First-principles data

[r2SCAN meta-GGA] SnCdRb₂O₄ (space group I4̄): average QTAIM atomic volume of Rb = 25.4 Å³, average QTAIM atomic volume of Cd = 18.3 Å³, average QTAIM atomic volume of Sn = 14.1 Å³, average QTAIM atomic volume of O = 17.9 Å³